First-principles data

MgRh2Te (P4/mmm) / DFT-r2SCAN / energy above hull: 168 meV/atom / cohesive energy: 4.08 eV/atom / states at Fermi level: 0.66 per eV per atom / unenhanced Sommerfeld coefficient: 6.20 mJ/(mol K²) / density: 9.20 g/cm³ / formation energy with spin-orbit coupling: -0.350 eV/atom
monoclinic Ca₂MgPt₂Ga₃ (Cm, monoclinic) / DFT-r2SCAN / energy above hull: 23 meV/atom / cohesive energy: 4.04 eV/atom / states at Fermi level: 0.41 per eV per atom / unenhanced Sommerfeld coefficient: 7.68 mJ/(mol K²) / density: 7.33 g/cm³ / formation energy with spin-orbit coupling: -0.811 eV/atom
orthorhombic Hf₃Fe (Immm, orthorhombic) / DFT-r2SCAN / energy above hull: 96 meV/atom / cohesive energy: 5.94 eV/atom / states at Fermi level: 0.66 per eV per atom / unenhanced Sommerfeld coefficient: 6.20 mJ/(mol K²) / density: 12.9 g/cm³ / formation energy with spin-orbit coupling: -0.008 eV/atom
tetragonal LaTcNiSi₂ (I4̄m2, tetragonal) / DFT-r2SCAN / energy above hull: 0.0 meV/atom / cohesive energy: 5.57 eV/atom / states at Fermi level: 0.69 per eV per atom / unenhanced Sommerfeld coefficient: 8.15 mJ/(mol K²) / density: 6.73 g/cm³
monoclinic Pd₅Ag₂Bi₂ (C2/m, monoclinic) / DFT-r2SCAN / energy above hull: 92 meV/atom / cohesive energy: 3.54 eV/atom / states at Fermi level: 0.56 per eV per atom / unenhanced Sommerfeld coefficient: 11.97 mJ/(mol K²) / density: 11.81 g/cm³ / formation energy with spin-orbit coupling: -0.080 eV/atom
orthorhombic HoSnGe (Cmcm, orthorhombic) / DFT-r2SCAN (remark: 4f levels left out) / energy above hull: 0.0 meV/atom / states at Fermi level: 0.39 per eV per atom / unenhanced Sommerfeld coefficient: 2.76 mJ/(mol K²) / density: 8.45 g/cm³ / formation energy with spin-orbit coupling: -0.668 eV/atom
hexagonal MgCuIn (P6̄2m, hexagonal) / DFT-r2SCAN / energy above hull: 30 meV/atom / cohesive energy: 2.77 eV/atom / states at Fermi level: 0.28 per eV per atom / unenhanced Sommerfeld coefficient: 2.01 mJ/(mol K²) / density: 6.20 g/cm³
NiPdS4 (C2/c) / r2SCAN+rVV10 / energy above hull: 138 meV/atom / cohesive energy: 3.87 eV/atom / states at Fermi level: 0.07 per eV per atom / unenhanced Sommerfeld coefficient: 0.96 mJ/(mol K²) / density: 4.44 g/cm³